{"formula": "Al₄FeO₇", "sg": "Cmcm", "xc": "r2SCAN+U", "dE_g/dP [meV/GPa]": -5.2, "calculated band-gap deformation potential dE_g/d ln V [eV]": 0.70, "calculated a_V (lowest direct gap) [eV]": 0.49, "logarithmic derivative of the magnetic moment with respect to volume": 0.02, "modulus of hydrostatic compression [GPa]": 136}
{"formula": "monoclinic Dy₂O₃", "sg": "C2/m", "xc": "r²SCAN", "remark": "4f levels left out", "dE_g/dP [meV/GPa]": 13.1, "calculated band-gap deformation potential dE_g/d ln V [eV]": -2.07, "calculated a_V (lowest direct gap) [eV]": -1.82, "modulus of hydrostatic compression [GPa]": 158, "experiment": "Dy2O3 (Mn2O3 type, Ia-3): bulk modulus = 149.51 GPa (polycrystal, 298 K, isothermal, resonance)"}
{"formula": "Tl2HgSiSe4", "sg": "I-42m", "xc": "r2SCAN+rVV10", "dE_g/dP [meV/GPa]": -83.4, "calculated band-gap deformation potential dE_g/d ln V [eV]": 2.70, "calculated a_V (lowest direct gap) [eV]": 2.70, "modulus of hydrostatic compression [GPa]": 32.4}
{"formula": "CuLi₃B₃O₇", "sg": "P-1", "xc": "r²SCAN", "dE_g/dP [meV/GPa]": 8.1, "calculated band-gap deformation potential dE_g/d ln V [eV]": -0.37, "calculated a_V (lowest direct gap) [eV]": -0.38, "logarithmic derivative of the magnetic moment with respect to volume": 0.02, "modulus of hydrostatic compression [GPa]": 45.0}
{"formula": "GaKCl₄", "sg": "Pnna", "xc": "r2SCAN+rVV10", "dE_g/dP [meV/GPa]": 32.3, "calculated band-gap deformation potential dE_g/d ln V [eV]": -0.45, "calculated a_V (lowest direct gap) [eV]": -0.45, "modulus of hydrostatic compression [GPa]": 14.0}
{"formula": "SrCrTiP₃O₁₂", "sg": "R3c", "xc": "r2SCAN+U", "dE_g/dP [meV/GPa]": 1.4, "calculated band-gap deformation potential dE_g/d ln V [eV]": -0.19, "calculated a_V (lowest direct gap) [eV]": -0.52, "logarithmic derivative of the magnetic moment with respect to volume": 0.08, "modulus of hydrostatic compression [GPa]": 136}
{"formula": "Al₂CaSi₂O₈", "sg": "P-1", "xc": "r²SCAN", "dE_g/dP [meV/GPa]": 51.8, "calculated band-gap deformation potential dE_g/d ln V [eV]": -4.49, "modulus of hydrostatic compression [GPa]": 86.7, "experiment": "Al2CaSi2O8 (anorthite, P-1): bulk modulus = 84.2 GPa (298 K, adiabatic, Voigt-Reuss-Hill average)"}
{"formula": "Ba3Mo2O9", "sg": "R-3c", "xc": "r²SCAN", "dE_g/dP [meV/GPa]": 7.0, "calculated band-gap deformation potential dE_g/d ln V [eV]": -0.53, "calculated a_V (lowest direct gap) [eV]": -0.50, "modulus of hydrostatic compression [GPa]": 75.9}
{"formula": "NaSc₃H₁₄P₈O₂₄", "sg": "P-1", "xc": "r²SCAN", "dE_g/dP [meV/GPa]": 40.6, "calculated band-gap deformation potential dE_g/d ln V [eV]": -1.01, "calculated a_V (lowest direct gap) [eV]": -1.01, "modulus of hydrostatic compression [GPa]": 24.9}
{"formula": "C₈H₉N₃O₂S₂", "sg": "P-1", "xc": "r2SCAN+rVV10", "dE_g/dP [meV/GPa]": -12.8, "calculated band-gap deformation potential dE_g/d ln V [eV]": 0.18, "calculated a_V (lowest direct gap) [eV]": 0.14, "modulus of hydrostatic compression [GPa]": 14.2}
{"formula": "TbPO4", "sg": "P21/c", "xc": "r²SCAN", "remark": "4f levels left out", "dE_g/dP [meV/GPa]": 25.9, "calculated band-gap deformation potential dE_g/d ln V [eV]": -3.58, "calculated a_V (lowest direct gap) [eV]": -4.03, "modulus of hydrostatic compression [GPa]": 138}
{"formula": "RbBiSe₂O₈", "sg": "P-3", "xc": "r²SCAN", "dE_g/dP [meV/GPa]": 14.5, "calculated band-gap deformation potential dE_g/d ln V [eV]": -0.22, "calculated a_V (lowest direct gap) [eV]": -0.41, "modulus of hydrostatic compression [GPa]": 15.2}
{"formula": "AlAg₉S₆", "sg": "P1", "xc": "r²SCAN", "dE_g/dP [meV/GPa]": 3.2, "calculated band-gap deformation potential dE_g/d ln V [eV]": -0.20, "calculated a_V (lowest direct gap) [eV]": -0.10, "modulus of hydrostatic compression [GPa]": 63.1}
{"formula": "TlH₃As₄O₁₂", "sg": "P1", "xc": "r²SCAN", "dE_g/dP [meV/GPa]": -166, "calculated band-gap deformation potential dE_g/d ln V [eV]": 4.17, "calculated a_V (lowest direct gap) [eV]": 4.09, "modulus of hydrostatic compression [GPa]": 25.0}
{"formula": "C₁₁H₁₂ClO₄P", "sg": "P-1", "xc": "r2SCAN+rVV10", "dE_g/dP [meV/GPa]": -75.0, "calculated band-gap deformation potential dE_g/d ln V [eV]": 0.95, "calculated a_V (lowest direct gap) [eV]": 0.92, "modulus of hydrostatic compression [GPa]": 12.7}
{"formula": "Ba₂SeF₂", "sg": "I4/mmm", "xc": "r2SCAN+rVV10", "dE_g/dP [meV/GPa]": 28.6, "calculated band-gap deformation potential dE_g/d ln V [eV]": -1.40, "calculated a_V (lowest direct gap) [eV]": -1.36, "modulus of hydrostatic compression [GPa]": 48.9}
{"formula": "Sn₂SrF₆", "sg": "C2/c", "xc": "r²SCAN", "dE_g/dP [meV/GPa]": -129, "calculated band-gap deformation potential dE_g/d ln V [eV]": 2.73, "calculated a_V (lowest direct gap) [eV]": 3.66, "modulus of hydrostatic compression [GPa]": 21.2}
{"formula": "C₁₄H₆CuN₇", "sg": "C222₁", "xc": "r2SCAN+rVV10", "dE_g/dP [meV/GPa]": -161, "calculated band-gap deformation potential dE_g/d ln V [eV]": 1.53, "calculated a_V (lowest direct gap) [eV]": 0.56, "modulus of hydrostatic compression [GPa]": 9.5}
{"formula": "MgAu₂S₄O₁₆", "sg": "Fdd2", "xc": "r²SCAN", "dE_g/dP [meV/GPa]": 13.7, "calculated band-gap deformation potential dE_g/d ln V [eV]": -0.54, "calculated a_V (lowest direct gap) [eV]": -0.54, "modulus of hydrostatic compression [GPa]": 39.5}
{"formula": "C₁₄H₂₀Cl₂N₄O₄", "sg": "P-1", "xc": "r2SCAN+rVV10", "dE_g/dP [meV/GPa]": -62.3, "calculated band-gap deformation potential dE_g/d ln V [eV]": 0.74, "calculated a_V (lowest direct gap) [eV]": 0.88, "modulus of hydrostatic compression [GPa]": 11.9}
{"formula": "IrRb₃H₆", "sg": "Fm-3m", "xc": "r²SCAN", "dE_g/dP [meV/GPa]": 126, "calculated band-gap deformation potential dE_g/d ln V [eV]": -3.34, "calculated a_V (lowest direct gap) [eV]": -3.39, "modulus of hydrostatic compression [GPa]": 26.5}
{"formula": "GeSi₇", "sg": "P-43m", "xc": "r²SCAN", "dE_g/dP [meV/GPa]": -20.3, "calculated band-gap deformation potential dE_g/d ln V [eV]": 1.90, "calculated a_V (lowest direct gap) [eV]": 1.90, "modulus of hydrostatic compression [GPa]": 94.0}
{"formula": "PdLi₂O₂", "sg": "Immm", "xc": "r²SCAN", "dE_g/dP [meV/GPa]": 16.3, "calculated band-gap deformation potential dE_g/d ln V [eV]": -1.60, "calculated a_V (lowest direct gap) [eV]": -1.53, "modulus of hydrostatic compression [GPa]": 98.1}
{"formula": "KNH2", "sg": "P21/m", "xc": "r2SCAN+rVV10", "dE_g/dP [meV/GPa]": 137, "calculated band-gap deformation potential dE_g/d ln V [eV]": -2.84, "calculated a_V (lowest direct gap) [eV]": -3.16, "modulus of hydrostatic compression [GPa]": 20.7}